Calculated properties

At the DFT-PBEsol level, Au shows a highest phonon frequency at q = 0 for the cell used in the calculation of 149.2 cm^-1, a VRH Poisson's ratio of 0.434, a longitudinal sound speed in the polycrystalline material of 3.284 km s⁻¹, a transverse wave speed c$_{T}$ in a polycrystalline solid of 1.123 km s⁻¹ and a Debye temperature derived from elastic moduli of 147.9 K. In experiments on it, the Poisson's ratio is 0.42 (fcc, as drawn), the longitudinal speed of sound is 3.24 km/s (approximate), the transverse speed of sound is 1.2 km/s (approximate) and the Debye temperature is 170 K (approximate).
According to DFT-PBEsol, tetragonal HfTiO$_{4}$ [I4$_{1}$/a, no. 88] has a highest phonon frequency at q = 0 for the cell used in the calculation of 772.1 cm^-1.
At the DFT-PBEsol level, L12 PtCu$_{3}$ shows a highest phonon frequency at q = 0 for the cell used in the calculation of 254.9 cm^-1, a VRH Poisson's ratio of 0.354, a longitudinal sound speed in the polycrystalline material of 4.668 km s⁻¹, a transverse wave speed c$_{T}$ in a polycrystalline solid of 2.216 km s⁻¹ and a Debye temperature derived from elastic moduli of 321.1 K.
At the PET-OMAD-S (machine-learned potential) level, Ni2RuAl3 [P-3m1] shows a highest phonon frequency at q = 0 for the cell used in the calculation of 360.1 cm^-1 and an excess enthalpy over a mechanical mixture of Pm-3m RuAl and Pm-3m NiAl of -1.882 meV/atom.
According to DFT-PBEsol, rocksalt ZrN [Fm-3m, no. 225] has a highest phonon frequency at q = 0 for the cell used in the calculation of 501.8 cm^-1, a VRH Poisson's ratio of 0.252, a longitudinal sound speed in the polycrystalline material of 8.091 km s⁻¹, a transverse wave speed c$_{T}$ in a polycrystalline solid of 4.658 km s⁻¹ and a Debye temperature derived from elastic moduli of 676.2 K. As measured, it has a Poisson's ratio of 0.25 and a Debye temperature of 515 K (B1, calorimetric, computed per mole of metal atoms, not per mole of all atoms, low-temperature specific heat).
According to PET-OMAD-S (machine-learned potential), orthorhombic MgZn$_{3}$F$_{8}$ [Immm, no. 71] has a highest phonon frequency at q = 0 for the cell used in the calculation of 503.3 cm^-1 and an excess enthalpy over a mechanical mixture of P42/mnm MgF$_{2}$ and P42/mnm ZnF$_{2}$ of 2.073 meV/atom.
At the WC level, cubic K$_{2}$MgZnF$_{6}$ [Fm-3m, no. 225] shows a highest phonon frequency at q = 0 for the cell used in the calculation of 514.9 cm^-1 and an excess enthalpy over a mechanical mixture of Pm-3m KZnF$_{3}$ and Pm-3m KMgF$_{3}$ of 0.543 meV/atom.
At the DFT-PBEsol level, cubic Na$_{3}$Li$_{5}$O$_{4}$ [P-43m, no. 215] shows a highest phonon frequency at q = 0 for the cell used in the calculation of 543.6 cm^-1.
According to DFT-PBEsol, B2 NiAl has a highest phonon frequency at q = 0 for the cell used in the calculation of 343.5 cm^-1, a VRH Poisson's ratio of 0.301, a longitudinal sound speed in the polycrystalline material of 6.780 km s⁻¹, a transverse wave speed c$_{T}$ in a polycrystalline solid of 3.615 km s⁻¹ and a Debye temperature derived from elastic moduli of 529.1 K. As measured, it has a Poisson's ratio of 0.31 (CsCl type (B2)).
According to PET-OMAD-S (machine-learned potential), CsKGe2I6 [R3m] has a highest phonon frequency at q = 0 for the cell used in the calculation of 162.2 cm^-1.
According to DFT-PBEsol, tetragonal Mg$_{2}$AgPdSb$_{2}$ [P-4m2, no. 115] has a highest phonon frequency at q = 0 for the cell used in the calculation of 228.9 cm^-1 and an excess enthalpy over a mechanical mixture of F-43m MgPdSb and F-43m MgAgSb of -14.47 meV/atom.
At the DFT-PBEsol level, rocksalt NaF [Fm-3m, no. 225] shows a highest phonon frequency at q = 0 for the cell used in the calculation of 284.8 cm^-1.